Simulation summary

ThC<sub>7</sub> (C2/m), no spin | r2SCAN+rVV10 | ΔE<sub>f</sub>: -0.1 eV atom⁻¹